crystal; symmetry; method; conventional cell volume [Å³]; number of formula units Z
Cu2SeS3; Pm; r2SCAN meta-GGA; 103.1; 1